Computed values

formula & space group & case & theory & remark & result \\
\hline
ScAl3N4 & Pmn21 & - & hybrid DFT (HSE06) & - & computed minimum direct energy gap 5.06 eV; theoretical density 3.36 g/cc; signed distance to the hull of all other phases (positive above) 111 meV per atom \\
I4/mmm OsAl2(001) on I-42m Zr3GeO8(001) & - & - & r2SCAN+rVV10 with HSE06 band edges & - & ΔEv (OsAl₂ relative to Zr₃GeO₈) 3.85 eV; ΔEc (OsAl₂ relative to Zr₃GeO₈) -0.83 eV \\
Ti₂InN(0001) deposited on BAs(110) & - & - & r2SCAN+rVV10 & this method failed a lab check: work of separation & interfacial work of separation 3.56 J/m^2 \\
aragonite-type LaBO₃ & - & - & Boltzmann equation in r2SCAN & - & relative coherence contribution to the lattice thermal conductivity at 300 K (BTE, r2SCAN) 7.34 %; lattice thermal conductivity anisotropy ratio κ_max/κ_min at 300 K (BTE, r2SCAN) 1.03; κ_lat along the lowest-conductivity axis (T = 300 K, BTE, r²SCAN) 4.04 W/mK; ⟨Γ/ω⟩ (phonon BTE, r2SCAN, 300 K) 2.28 %; BTE-calculated mean phonon thermal conductivity κph at 300 K using the r²SCAN functional 4.10 W/mK; r2SCAN orientationally averaged lattice thermal conductivity κ_lat for 20 nm grains at 300 K 2.24 W/mK \\
Rb₃VO(CO₃)(O₂)₂ & Cm & - & DFT (r2SCAN) & - & refractive index for light polarized at θ = 49° from z and φ = 180° from x 1.585; refractive index for polarisation parallel to the b-axis 1.595; refractive index for light polarized at θ = 41° from z and φ = 0° from x 1.608 \\
Ga2TeS2 & Cc & at 600 K & r2SCAN+rVV10 & - & lattice thermal conductivity along the a axis 1.9 W/mK; κL along b 1.6 W/mK; lattice thermal conductivity along [001] 2.6 W/mK \\
La₂Pd₃Au & Fmmm & - & DFT (r2SCAN) & - & average La Bader charge 1.63 e; average Pd Bader charge -0.79 e; average Au Bader charge -0.90 e \\
AuIrSe₄ & P2/m & - & DFT (r2SCAN) & - & magnetic moment per atom 0.0 μB per atom \\
In₂TeS & R3m & 2D sheet, number of layers: 1 & r2SCAN+D3(BJ) & - & cleaving energy 0.3 J/m^2 \\
Co3N & P6322 & (11-21) surface, ending in half a plane of N over 3 Co & DFT (r2SCAN) & - & outward relaxation of surface N atoms relative to the slab center -0.15 Å \\
Mg₂Zr & I4/mmm & - & DFT (r2SCAN) & - & shear modulus G 39 GPa; E 96 GPa \\
K₃PuO₄(OH)₂·2H₂O & P2₁/c & - & DFT (r2SCAN) & - & bulk/shear modulus ratio 2.29; vl 3.80 km s⁻¹; transverse elastic wave velocity vt 1.99 km s⁻¹; mean sound speed 2.23 km s⁻¹; TD 290 K; minimum lattice thermal conductivity 0.82 W/mK \\
Ga₂TiF₆ & P-3m1 & - & r2SCAN+U+rVV10 & - & energy above the hull (EAH) 181 meV per atom; theoretical density 3.34 g/cc \\
TlAgCd₂Cl₈ & P2/m & - & r2SCAN+rVV10 & - & average Bader volume per Tl atom 18.0 Å³; average Bader volume per Ag atom 18.9 Å³; average Bader volume per Cd atom 16.0 Å³; average Bader volume per Cl atom 28.6 Å³ \\
Ho₂HfS₅ & Pnma & - & DFT (r2SCAN) & - & mean Ho on-site force constant 119 N/m; mean Hf on-site force constant 204 N/m; mean S on-site force constant 131 N/m \\
(100)-oriented Nd₂Zn₅Sn surface & Cmcm & Nd₂Zn₅Sn termination above Nd₂Zn₅Sn & DFT (r2SCAN) & - & workfunction 4.0 eV \\
Cs₃KZn₂Br₈ & P-3m1 & - & r2SCAN+rVV10 & - & me* 0.37 mₑ \\
BiZrSbO₆ & P-31c & - & DFT (r2SCAN) & - & hole eff. mass (ab plane) 0.67 mₑ; hole mass parallel to the c-axis 0.55 mₑ \\
NbTe₅ & Cmcm & neutral Te-on-Nb antisite defect (Te_Nb), supercell size: 36 atoms, chemical potential limit: Nb-rich & HSE06+D3(BJ) & doubtful: it includes the strain energy of another functional's geometry & E_form 3.0 eV \\
AlSbSe₃ & Cmc2₁ & - & r2SCAN+rVV10 and r2SCAN & - & αe 1.81; electron polaron binding energy 41 meV; polaron effective mass m*p (electron) 1.5 mₑ; Fröhlich polaron coupling constant for holes 1.69; polaron binding energy for holes 37 meV; polaron mass for holes 1.3 mₑ \\
cubic GeTe(100) deposited on MgGeP₂(001) & - & - & r2SCAN+rVV10 & - & shortest interatomic distance across the interface 2.37 Å \\
Y₃Sc₄Se₈ & R-3m & - & DFT (r2SCAN) & - & shear modulus G 46 GPa; E 115 GPa \\
Pd impurity in Pt at T = 900 K & - & - & DFT (r2SCAN) & - & grain boundary segregation free energy -0.027 eV; most negative segregation energy -0.053 eV; lattice volume expansion per solute atom -0.528 Å³ \\
SrIrO3 & C2/c & - & DFT (r2SCAN) & - & average spin moment per Ir atom including induced moments 0.98 μ_B \\
Hf₅MoN₆ & C2/m & - & DFT (r2SCAN) & - & single-crystal elastic constant C46 63.0 GPa \\
RbCuUTe3 & Cmcm & - & r2SCAN+rVV10 shifted to the HSE06 gap & - & index of refraction for a-polarized light (589 nm) 3.24; refractive index at 589 nm for light polarized along b 2.66; index of refraction along c at a wavelength of 589 nm 4.17 \\
Y2NiRh3Ga4 & P-4m2 & - & DFT (r2SCAN) & - & plasma energy ħω_p 4.51 eV; RMS Fermi velocity 5.46 ×10⁵ m/s; product of electrical resistivity ρ and carrier mean free path λ 13.6 ×10⁻¹⁶ Ω m²; smallest principal plasma frequency 3.73 eV; highest plasma frequency ωp in any direction 4.85 eV; figure of merit ρλ along the optimal transport axis 11.2 ×10⁻¹⁶ Ω m² \\
Ca3Ge2P4 & P21/c & interstitial H & DD-RSH-CAM & - & trap level Et − Ev (-/+) 1.23 eV; trap depth Ec − Et (-/+) 0.23 eV \\
LiAl(SO₄)₂ & C2/m & - & hybrid DFT (HSE06) & - & computed minimum direct energy gap 8.19 eV; computed E_gap with SO coupling 7.92 eV \\
HfVSi₂O₇ & C2 & 600 K & r2SCAN+U & - & ω at 50% κph accumulation (100 nm grains) 75 cm-1; ω at 90% κph accumulation (100 nm grains) 334 cm-1 \\
KCo(HCO₂)₃ & C2/c & - & r2SCAN+U & - & paramagnetic Curie temperature θp 1.5 K \\
(VO)₃(AsO₄)₂·2H₂O & P-1 & - & r2SCAN+U & - & bulk modulus B0 79 GPa \\